First-principles data

At the r²SCAN+rVV10 level, monolayer MoS2 on Rh(111) shows a work of separation without relaxation of 1.532 J/m², an interlayer distance of 2.215 Å, a work function Φ of the contact of 5.268 eV and a vacuum level (VL) shift due to the added sheet of -0.238 eV.
At the r²SCAN+rVV10 level, the AuIn2(111)–1L PtTe2 interface shows a work of separation without relaxation of 0.612 J/m², an interlayer distance of 2.685 Å, a work function Φ of the contact of 4.191 eV and a vacuum level (VL) shift due to the added sheet of 0.312 eV.
According to r²SCAN+rVV10, the VTe2–1L SnO interface has a work of separation without relaxation of 0.226 J/m², an interlayer distance of 3.79 Å, a work function Φ of the contact of 4.82 eV and a vacuum level (VL) shift due to the added sheet of -0.136 eV.
At the r²SCAN+rVV10 level, the Bi(01-12)–1L HfS2 interface shows a work of separation without relaxation of 0.344 J/m², an interlayer distance of 3.45 Å and a work function Φ of the contact of 4.26 eV.